First-principles data

Crystal  Space group  System  Method  Result
cobaltous sulfide  F4̄3m, No. 216  double counting: following, kelvin: 600  PBEsol+DMFT at 600 K, paramagnetic  paramagnet's gap by DMFT 1.7 eV; paramagnet's largest lasting local moment along one axis by DMFT 2.7 μB; largest instantaneous local moment along one axis by DMFT 2.76 μB
NiTiAs  P6̄2m, No. 189  double counting: fixed, kelvin: 600  PBEsol+DMFT at 600 K with a fixed double counting, paramagnetic  paramagnet's gap by DMFT 0.0 eV; mass enhancement by DMFT 1.3; electronic heat capacity coefficient γ by DMFT, per formula unit 9.5 mJ/(mol K²); paramagnet's largest lasting local moment along one axis by DMFT 0.3 μB; largest instantaneous local moment along one axis by DMFT 1.66 μB
TcReCa₂O₆  P2₁/c, No. 14  double counting: following, kelvin: 600  PBEsol+DMFT at 600 K, paramagnetic  paramagnet's gap by DMFT 0.0 eV; mass enhancement by DMFT 2.2; electronic heat capacity coefficient γ by DMFT, per formula unit 20.5 mJ/(mol K²); paramagnet's largest lasting local moment along one axis by DMFT 1.3 μB; largest instantaneous local moment along one axis by DMFT 2.07 μB
FeRb₂F₄  I4/mmm, No. 139  double counting: following, kelvin: 600  PBEsol+DMFT at 600 K, paramagnetic  paramagnet's gap by DMFT 4.6 eV; paramagnet's largest lasting local moment along one axis by DMFT 3.9 μB; largest instantaneous local moment along one axis by DMFT 3.93 μB
Ni₈FeMg₂Ca  R3̄m, No. 166  double counting: fixed, kelvin: 600  PBEsol+DMFT at 600 K with a fixed double counting, paramagnetic  paramagnet's gap by DMFT 0.0 eV; paramagnet's largest lasting local moment along one axis by DMFT 2.2 μB; largest instantaneous local moment along one axis by DMFT 2.48 μB
Tc₂Mo₂Ba₅O₁₅  P3̄m1, No. 164  double counting: following, kelvin: 600  PBEsol+DMFT at 600 K, paramagnetic  paramagnet's gap by DMFT 1.0 eV; paramagnet's largest lasting local moment along one axis by DMFT 2.5 μB; largest instantaneous local moment along one axis by DMFT 2.78 μB
Ni₉Mn₈Li₁₀Ge₉  I4̄m2, No. 119  double counting: fixed, kelvin: 600  PBEsol+DMFT at 600 K with a fixed double counting, paramagnetic  paramagnet's gap by DMFT 0.0 eV; paramagnet's largest lasting local moment along one axis by DMFT 3.5 μB; largest instantaneous local moment along one axis by DMFT 3.66 μB
MnRu₂Ge  Fm3̄m, No. 225  double counting: fixed, kelvin: 600  PBEsol+DMFT at 600 K with a fixed double counting, paramagnetic  paramagnet's gap by DMFT 0.0 eV; paramagnet's largest lasting local moment along one axis by DMFT 3.2 μB; largest instantaneous local moment along one axis by DMFT 3.44 μB
Ti₂OTe₂  I4/mmm, No. 139  double counting: fixed, kelvin: 600  PBEsol+DMFT at 600 K with a fixed double counting, paramagnetic  paramagnet's gap by DMFT 0.0 eV; mass enhancement by DMFT 1.5; electronic heat capacity coefficient γ by DMFT, per formula unit 12.3 mJ/(mol K²); paramagnet's largest lasting local moment along one axis by DMFT 0.3 μB; largest instantaneous local moment along one axis by DMFT 1.52 μB
CuMn2F6  Cmmm  double counting: following, kelvin: 600  PBEsol+DMFT at 600 K, paramagnetic  paramagnet's gap by DMFT 5.2 eV; paramagnet's largest lasting local moment along one axis by DMFT 4.9 μB; largest instantaneous local moment along one axis by DMFT 4.91 μB
RhCo₂Mn₂Sb  P3̄m1, No. 164  double counting: fixed, kelvin: 600  PBEsol+DMFT at 600 K with a fixed double counting, paramagnetic  paramagnet's gap by DMFT 0.0 eV; paramagnet's largest lasting local moment along one axis by DMFT 3.7 μB; largest instantaneous local moment along one axis by DMFT 3.86 μB
Fe7Pt2Ga  Cmmm  double counting: fixed, kelvin: 600  PBEsol+DMFT at 600 K with a fixed double counting, paramagnetic  paramagnet's gap by DMFT 0.0 eV; paramagnet's largest lasting local moment along one axis by DMFT 2.4 μB; largest instantaneous local moment along one axis by DMFT 2.72 μB
Ga₆Co₅Sr  P6/mmm, No. 191  double counting: fixed, kelvin: 600  PBEsol+DMFT at 600 K with a fixed double counting, paramagnetic  paramagnet's gap by DMFT 0.0 eV; mass enhancement by DMFT 1.9; electronic heat capacity coefficient γ by DMFT, per formula unit 87.9 mJ/(mol K²); paramagnet's largest lasting local moment along one axis by DMFT 0.8 μB; largest instantaneous local moment along one axis by DMFT 1.60 μB
pentlandite-type PdCo₈S₈  -  -  PBEsol+DMFT at 600 K with a fixed double counting, paramagnetic  paramagnet's gap by DMFT 0.0 eV; mass enhancement by DMFT 1.4; electronic heat capacity coefficient γ by DMFT, per formula unit 19.2 mJ/(mol K²); largest instantaneous local moment along one axis by DMFT 1.47 μB; paramagnet's largest lasting local moment along one axis by DMFT 0.1 μB
GdFe4Ga2Al6  Immm  double counting: fixed, kelvin: 600  PBEsol+DMFT at 600 K with a fixed double counting, paramagnetic  paramagnet's gap by DMFT 0.0 eV; mass enhancement by DMFT 2.8; electronic heat capacity coefficient γ by DMFT, per formula unit 142.8 mJ/(mol K²); paramagnet's largest lasting local moment along one axis by DMFT 1.1 μB; largest instantaneous local moment along one axis by DMFT 1.98 μB
Ba3CrSbO3  P63/m  double counting: following, kelvin: 600  PBEsol+DMFT at 600 K, paramagnetic  paramagnet's gap by DMFT 0.4 eV; paramagnet's largest lasting local moment along one axis by DMFT 2.8 μB; largest instantaneous local moment along one axis by DMFT 2.94 μB
Zr₄NiS₈  P3m1, No. 156  double counting: fixed, kelvin: 600  PBEsol+DMFT at 600 K with a fixed double counting, paramagnetic  paramagnet's gap by DMFT 0.0 eV; mass enhancement by DMFT 3.0; electronic heat capacity coefficient γ by DMFT, per formula unit 5.7 mJ/(mol K²); paramagnet's largest lasting local moment along one axis by DMFT 0.7 μB; largest instantaneous local moment along one axis by DMFT 1.05 μB
NbLaO₃  Pnma, No. 62  double counting: following, kelvin: 600  PBEsol+DMFT at 600 K, paramagnetic  paramagnet's gap by DMFT 0.0 eV; mass enhancement by DMFT 1.7; electronic heat capacity coefficient γ by DMFT, per formula unit 13.3 mJ/(mol K²); paramagnet's largest lasting local moment along one axis by DMFT 0.7 μB; largest instantaneous local moment along one axis by DMFT 1.68 μB